InCuNi2 in Fm-3m was studied in DFT-PBEsol, where its conventional cell volume equals 204.5 Å³ and its number of atoms in the cell equals 16.

Na2Sb2O3S3 in R3 was studied in DFT-PBE, where its volume of the unit cell (hexagonal axes, Z = 3) equals 579.1 Å³.

YTeH in C2/m was studied in rVV10, where its unit cell volume equals 375.4 Å³ and its number of formula units Z equals 4.

YLaS in P4/nmm was studied in DFT-r2SCAN, where its unit cell volume (6 atoms) equals 168.7 Å³ and its volume per atom equals 28.12 Å³.

ordered Hf0.5Ti0.5Sn2 in I422 was studied in r2SCAN+D3(BJ)-ATM, where its unit cell volume (12 atoms) equals 290.1 Å³.

Within DFT-r2SCAN, Mn3La4O12 in P-1 is found to have a unit cell volume of 225.9 Å³, a number of formula units Z of 1 and a volume per atom of 11.89 Å³.

Within DFT-PBE, Hf2GeSiO8 in Cmm2 is found to have a volume of the conventional unit cell (24 atoms) of 257.8 Å³ and a volume per atom of 10.74 Å³.

Within DFT-r2SCAN, Au3Ga3S3Te2Se in Cm is found to have a volume of the unit cell (Z = 2) of 598.4 Å³ and a volume per atom of 24.94 Å³.

WCdMg2O6 in R3 was studied in DFT-HSE06, where its unit-cell volume (hexagonal axes, Z = 3) equals 341.1 Å³ and its volume per atom equals 11.37 Å³.

AgCd2GaS4 in Pmn21 was studied in r2SCAN+D4, where its unit cell volume (Z = 2) equals 370.8 Å³ and its volume per atom equals 23.18 Å³.

Within DFT-r2SCAN, gallium iodate in P6_3 is found to have a cell volume V of 383.2 Å³ and a number of formula units Z of 2.

TaTiN in P4/nmm was studied in DFT-r2SCAN, where its unit cell volume (Z = 2) equals 75.84 Å³ and its volume per atom equals 12.64 Å³.

Within DFT-r2SCAN, Ag4SrBa3P2As2 in Cm is found to have a volume of the unit cell (24 atoms) of 631.5 Å³ and a volume per atom of 26.31 Å³.

Within DFT-r2SCAN, UPS in I4mm is found to have a unit cell volume (24 atoms) of 489.1 Å³.

Within r2SCAN+D3, beta-magnesium molybdate (remark: D3 may have made this false) is found to have a cell volume (48 atoms) of 634.6 Å³ and a volume per atom of 13.22 Å³.

Ta3Ti3C4N2 in P4mm was studied in DFT-PBEsol, where its cell volume equals 123.5 Å³ and its number of atoms in the cell equals 12.

Zn3Co2La in Pmma was studied in DFT-r2SCAN, where its cell volume (Z = 2) equals 198.7 Å³.

Within PET-OMat-S+D3(BJ) (machine-learned potential), Zn2Cd2SeS3 in Fmm2 is found to have a cell volume (32 atoms) of 734.9 Å³ and a volume per atom of 22.97 Å³.

Pt2CaBaO6 in Amm2 was studied in r2SCAN+D3(BJ)-ATM, where its unit cell volume equals 250.3 Å³ and its number of formula units Z equals 2.

Pt6PdSr3B2 in R-3m was studied in DFT-r2SCAN, where its cell volume (hexagonal axes) equals 628.6 Å³ and its number of atoms in the cell equals 36.

Mg6InBi5 in P-1 was studied in DFT-r2SCAN, where its unit cell volume equals 329.8 Å³, its number of atoms in the cell equals 12 and its volume per atom equals 27.48 Å³.

Within HISS+SOC, ZrTaAlC in P63mc is found to have a volume of the conventional unit cell of 123.4 Å³ and a number of formula units Z of 2.

Within DFT-HSE06, TaLiNaCsS4 in I-4 is found to have a volume of the unit cell (Z = 2) of 449.4 Å³.

Within DFT-r2SCAN, AgTcKH9 in P-6m2 is found to have a volume of the unit cell (12 atoms) of 121.3 Å³ and a volume per atom of 10.11 Å³.